{"formula": "InScPt2Ga2", "sg": "P-3m1", "xc": "PBEsol", "unit cell volume (Z = 1) [Å³]": 101.9, "volume per atom [Å³]": 16.98}
{"formula": "Sc4O4(OH)3F", "sg": "Cm", "xc": "r²SCAN", "unit cell volume (Z = 2) [Å³]": 302.7, "volume per atom [Å³]": 10.09}
{"formula": "4H-CdI2", "sg": "P63mc", "xc": "PBE+D3(BJ)", "unit cell volume (Z = 2) [Å³]": 212.5}
{"formula": "tetragonal KCuO", "sg": "I4/mmm", "xc": "r²SCAN", "unit cell volume (Z = 8) [Å³]": 469.2}
{"formula": "Sc6Ni14PtSi7", "sg": "R3m", "xc": "r²SCAN", "unit cell volume (hexagonal axes, 84 atoms) [Å³]": 1114, "volume per atom [Å³]": 13.26}
{"formula": "orthorhombic NiSn", "sg": "Pnma", "xc": "MACE-MPA-0 (machine-learned potential)", "unit cell volume [Å³]": 136.1, "number of atoms in the cell": 8}
{"formula": "rhombohedral Mn3GaVSe8", "sg": "R3m", "xc": "r²SCAN", "unit cell volume (hexagonal axes, Z = 3) [Å³]": 870.1}
{"formula": "orthorhombic Cu3Co", "sg": "Immm", "xc": "MACE-MPA-0 (machine-learned potential)", "unit cell volume [Å³]": 94.45, "number of atoms in the cell": 8}
{"formula": "rhombohedral Hf3ZrCrFeAl6", "sg": "R3m", "xc": "r²SCAN", "unit cell volume (hexagonal axes) [Å³]": 608.8, "number of atoms in the cell": 36, "volume per atom [Å³]": 16.91}
{"formula": "tetragonal Ni2CuSb", "sg": "P4/mmm", "xc": "LDA", "unit cell volume [Å³]": 49.91, "number of formula units Z": 1, "volume per atom [Å³]": 12.48}
{"formula": "sidorenkite (Na3MnCPO7)", "xc": "PBEsol", "unit cell volume [Å³]": 311.4, "number of atoms in the cell": 26}
{"formula": "Sc5CuIn3", "sg": "P63/mcm", "xc": "r²SCAN+rVV10", "unit cell volume [Å³]": 393.3, "number of atoms in the cell": 18, "volume per atom [Å³]": 21.85}
{"formula": "triclinic NaAgHgSiSeTe3", "sg": "P1", "xc": "HSE06", "unit cell volume (Z = 1) [Å³]": 251.6}
{"formula": "cubic Li2AlSi", "sg": "F-43m", "xc": "PBE", "unit cell volume (16 atoms) [Å³]": 242.2}
{"formula": "rhombohedral ruthenium", "sg": "R-3m", "xc": "optB86b-vdW", "unit cell volume (hexagonal axes) [Å³]": 122.3, "number of atoms in the cell": 9}
{"formula": "indium arsenide", "xc": "r²SCANh", "unit cell volume (Z = 4) [Å³]": 225.9}
{"formula": "Ca4MgTe5", "sg": "R-3m", "xc": "HSE06", "unit cell volume (hexagonal axes, 30 atoms) [Å³]": 934.2}
{"formula": "TiWC2", "sg": "I41/amd", "xc": "r²SCAN", "unit cell volume [Å³]": 162.2, "number of atoms in the cell": 16}
{"formula": "InNO4", "sg": "P3221", "xc": "PBE", "unit cell volume [Å³]": 187.9, "number of formula units Z": 3}
{"formula": "monoclinic Ir4SiGe3", "sg": "Pm", "xc": "PET-OMat-S (machine-learned potential)", "unit cell volume [Å³]": 125.4, "number of formula units Z": 1}
{"formula": "Ga5P4As", "sg": "Cm", "xc": "SevenNet-l3i5 (machine-learned potential)", "unit cell volume [Å³]": 426.5, "number of formula units Z": 2}
{"formula": "orthorhombic K2TaNbO6", "sg": "Pmm2", "xc": "PBEsol", "unit cell volume [Å³]": 127.3, "number of formula units Z": 1, "volume per atom [Å³]": 12.73}
{"formula": "hexagonal dicalcium silicate", "sg": "P63mc", "xc": "SevenNet-0 (machine-learned potential)", "unit cell volume (14 atoms) [Å³]": 200.1}
{"formula": "monoclinic B6N5P", "sg": "Cm", "xc": "MACE-MPA-0 (machine-learned potential)", "unit cell volume [Å³]": 166.6, "number of atoms in the cell": 24}
{"formula": "rhombohedral Ca2TiSnO6", "sg": "R3", "xc": "PBEsol", "unit cell volume (hexagonal axes) [Å³]": 380.9, "number of formula units Z": 3}
{"formula": "WC-type molybdenum mononitride", "sg": "P-6m2", "xc": "PBEsol", "unit cell volume [Å³]": 19.77, "number of atoms in the cell": 2}
{"formula": "trigonal HgMg7S6Se2", "sg": "P3m1", "xc": "r²SCAN", "unit cell volume (16 atoms) [Å³]": 382.2}
{"formula": "rhombohedral In4As3Sb", "sg": "R3m", "xc": "optPBE-vdW", "unit cell volume (hexagonal axes) [Å³]": 761.9, "number of formula units Z": 3, "volume per atom [Å³]": 31.75}
{"formula": "tetragonal Bi3S3Se2", "sg": "I4/mmm", "xc": "r²SCAN+D3(BJ)", "remark": "doubtful: this method may have relaxed the cell to another structure than the given one", "unit cell volume [Å³]": 830.9, "number of atoms in the cell": 32}
{"formula": "cubic cesium silver bismuth bromide", "xc": "HSE06", "unit cell volume [Å³]": 1487, "number of atoms in the cell": 40}
{"formula": "Ti7W2C6Sb2", "sg": "C2/m", "xc": "PBEsol", "unit cell volume [Å³]": 444.4, "number of formula units Z": 2}
{"formula": "Pb5S3Se2", "sg": "R-3m", "xc": "r²SCAN", "unit cell volume (hexagonal axes, 30 atoms) [Å³]": 832.7, "volume per atom [Å³]": 27.76}